DFT results

With DFT-HSE06, we obtain for In2CrTeO8(010) surface (space group Cmmm) (3.4 Å thick) a maximum local spin moment of 1.913 μB.
With DFT-r2SCAN, we obtain for the (11-20) surface of KGdS2 (space group R-3m) (6.1 Å film) a maximum local spin moment of 7.004 μB.
With DFT-r2SCAN, we obtain for RuTlF6(11-20) surface (space group R-3m) (3.9 Å thick) a maximum local spin moment of 1.831 μB.
With TASK, we obtain for MnHgSeTe (space group P3m1) (remark: not the ground state) a maximum local spin moment of 4.578 μB.
With DFT (LDA), we obtain for Mn2GeBr6 (space group C2/m) a maximum local spin moment of 4.319 μB.
With DFT-PBEsol, we obtain for CoGa2S4 (space group I-4) a maximum local spin moment of 2.103 μB.
Calculations on TlCoBiCl6(11-20) surface (space group P312) (6.7 Å thick) with HISS yield a maximum local spin moment of 2.679 μB.
With DFT-PBEsol, we obtain for VPtS4 (space group P-3m1) a maximum local spin moment of 1.350 μB.
With HISS, we obtain for V2PtS2Se4 (space group P3m1) a maximum local spin moment of 1.877 μB.
With DFT-PBEsol, we obtain for MnSe (space group R-3m) a maximum local spin moment of 4.081 μB.
With rev-vdW-DF2, we obtain for CrSiO3 (space group Pmma) (in the ZnSiO3 lattice) a maximum local spin moment of 3.576 μB.
Calculations on SrCaNi4F12 (space group C2/m) with PBEsol+U yield a maximum local spin moment of 1.797 μB.
Calculations on NaFeO6Br (space group P312) (in the NaFeO6I lattice) with TASK yield a maximum local spin moment of 3.373 μB.
Calculations on Ti4RhCo (space group P4/mmm) with DFT-r2SCAN (remark: doubtful) yield a maximum local spin moment of 1.226 μB.
With DFT-r2SCAN, we obtain for Ag3RuF7 (space group Cm) a maximum local spin moment of 1.517 μB.
Calculations on CoNiPdInSb (space group Pmc2_1) (2/2 superlattice) with DFT-r2SCAN (remark: doubtful) yield a maximum local spin moment of 0.789 μB.
Calculations on W2MoVTe8 (space group P3m1) with r²SCAN+rVV10 yield a maximum local spin moment of 1.210 μB.
Calculations on GaVSe4 (space group P-1) with DFT-HSE06 yield a maximum local spin moment of 1.665 μB.
With DFT (LDA), we obtain for BaNi4InO7 (space group F-43m) (up-up-down-down spin configuration) a maximum local spin moment of 1.005 μB.
Calculations on CuAuF5 (space group C2/c) with r²SCAN+rVV10 yield a maximum local spin moment of 0.771 μB.
With DFT-PBEsol, we obtain for CsK2MnSe4 (space group I-42m) (spins up-up-down) a maximum local spin moment of 1.890 μB and an energy relative to the ferromagnetically initialized state of -3.616 meV per Mn atom.
Calculations on CoGe2F6 (space group P-1) (on the lattice of CrGe2F6) with DFT-HSE06 yield a maximum local spin moment of 2.792 μB.
With DFT-HSE06, we obtain for Ba5V5O14 (space group P-3m1) (at 8 GPa) (remark: doubtful) a maximum local spin moment of 2.144 μB.
Calculations on ZnCr2GeO6 (space group R3) with vdW-DF-C09 yield a maximum local spin moment of 2.836 μB.
Calculations on Cu2Ge3O8(110) surface (space group C2/m) (9.7 Å thick) with HLE16 (remark: not the ground state) yield a maximum local spin moment of 0.489 μB.
With DFT (LDA), we obtain for MnHgCl2 (space group C2/m) (biaxially strained by +2.4% in the (010) plane) a maximum local spin moment of 4.230 μB.
Calculations on the (110) surface of CuV2O6 (space group P-1) (6.4 Å film) with HISS yield a maximum local spin moment of 0.784 μB.
Calculations on GdCuO2 (space group R-3m) with PBEsol+SOC yield a maximum local spin moment of 6.717 μB and a maximum on-site orbital magnetic moment (absolute value) of 0.025 μB.
With DFT-HSE06, we obtain for Ag2CuSiO4 (space group I-4) a maximum local spin moment of 0.661 μB.
With DFT (LDA), we obtain for Mn2NiO8 (space group P-3) a maximum local spin moment of 1.251 μB.
Calculations on Cu2CrInO4 (space group C2/m) with optB86b-vdW+U (remark: not the ground state) yield a maximum local spin moment of 2.937 μB.
With HISS, we obtain for RbCrSe2(11-20) surface (space group R-3m) (5.7 Å thick) a maximum local spin moment of 3.504 μB.